Calculated properties

Q: What does r²SCAN give for Ba3O9Sb2Sn (P-3m1, No. 164)?
A: The unscreened plasma energy of free electrons is 2.53 eV, the least unscreened plasma energy over polarisations is 2.45 eV, the lowest plasmon is 1.80 eV, the interband onset is 0.32 eV, the width of clear window above plasmon is 0.00 eV and the sunlight absorbed by an opaque piece is 61 %.